Calculated properties

With DFT (r2SCAN), we obtain for ZrNiSi3 (P2/m) a mean atomic volume of 14.9 Å³ per atom.
With DFT (r2SCAN), we obtain for Ag5SnZn (No. 123) a mean atomic volume of 18.6 Å³ per atom.
With DFT (r2SCAN), we obtain for HfPbPd (No. 216) a mean atomic volume of 21.9 Å³ per atom.
With DFT (r2SCAN), we obtain for B2 FeSi a mean atomic volume of 10.1 Å³ per atom.